First-principles data

C1 Hf3 N3 Ti1 (Pmm2) was studied in r2SCAN-L, where its unit cell volume (8 atoms) equals 90.70 Å³.
ordered Sn0.125Si0.875 (Cm) was studied in GFN1-xTB (tight binding), where its conventional cell volume (16 atoms) equals 368.0 Å³.
Cl6 Hg3 Se2 Zr1 (P2_1/c) was studied in HSE06+D3, where its unit-cell volume equals 636.2 Å³, its number of atoms in the cell equals 24 and its volume per atom equals 26.51 Å³.
TaNbC2 (R-3m) was studied in PBE, where its unit cell volume (hexagonal axes) equals 269.9 Å³, its number of formula units Z equals 6 and its volume per atom equals 11.25 Å³.
Cu1 Gd1 S2 (P2_1/c) was studied in PBEsol, where its conventional cell volume equals 290.4 Å³, its number of atoms in the cell equals 16 and its volume per atom equals 18.15 Å³.
N2 Si1 Ti4 Zr1 (P-6m2) was studied in r2SCAN, where its cell volume (8 atoms) equals 109.1 Å³.
Within r2SCAN, Al3 Ga1 N2 P2 (P3m1) is found to have a unit cell volume of 122.6 Å³, a number of formula units Z of 1 and a volume per atom of 15.33 Å³.
Within PBE+D3(BJ), Hf1 S1 Se1 (C2/m) is found to have a unit-cell volume of 276.3 Å³ and a number of atoms in the cell of 12.
ordered Hg0.5Zn0.5Se0.5Te0.5 (R3m) was studied in Stillinger-Weber (force field), where its unit-cell volume (hexagonal axes) equals 338.7 Å³ and its number of atoms in the cell equals 12.
Within r2SCAN+rVV10, Au1 Te2 Y1 (Cm) is found to have a cell volume (16 atoms) of 477.6 Å³.
Within r2SCAN, Mo1 Si2 W1 Zr2 (C2/m) is found to have a volume of the unit cell of 206.9 Å³, a number of formula units Z of 2 and a volume per atom of 17.24 Å³.
Within PBEsol, RbMg3ZnPAs2 (Pmm2) is found to have a conventional cell volume (8 atoms) of 190.5 Å³ and a volume per atom of 23.82 Å³.
Ca1 Pd2 Zr1 (P4/mmm) was studied in PET-OMat-S (machine-learned potential), where its unit cell volume (4 atoms) equals 83.94 Å³ and its volume per atom equals 20.99 Å³.
Within LDA, Al1 W3 (Pm-3n) is found to have a unit cell volume of 119.0 Å³ and a number of atoms in the cell of 8.
2H-CaGe2 was studied in r2SCAN, where its unit-cell volume (Z = 2) equals 140.7 Å³.
Be2 Mg2 Se1 Te3 (P-4m2) was studied in vdW-DF3-opt1, where its cell volume equals 204.8 Å³ and its number of formula units Z equals 1.
cubic antiperovskite PdCu3N was studied in r2SCAN, where its cell volume V equals 57.30 Å³, its number of formula units Z equals 1 and its volume per atom equals 11.46 Å³.
ordered Ga1.5Al0.5NP (P3m1) was studied in PBE, where its unit cell volume (8 atoms) equals 126.2 Å³.
Mg1 Ni1 O2 (Fd-3m) was studied in r2SCAN+U, where its unit cell volume (Z = 16) equals 590.1 Å³.
Cs2 Ge2 Se5 (P2_1/c) was studied in MACE-MPA-0 (machine-learned potential), where its volume of the conventional unit cell (Z = 8) equals 2869 Å³.
Within r2SCAN-L, ordered Ga0.25In0.75P0.25As0.75 (Pmm2) is found to have a unit-cell volume (8 atoms) of 211.6 Å³.
F6 Pb1 Po1 (R-3) was studied in r2SCAN+rVV10, where its unit-cell volume (hexagonal axes) equals 434.4 Å³ and its number of atoms in the cell equals 24.
Ra2SeF2 (I4/mmm) was studied in PBEsol+D4+SOC, where its conventional cell volume (10 atoms) equals 250.2 Å³.
Au3 Ga1 Mg4 (R-3m) was studied in SevenNet-l3i5 (machine-learned potential), where its unit cell volume (hexagonal axes) equals 440.8 Å³, its number of formula units Z equals 3 and its volume per atom equals 18.37 Å³.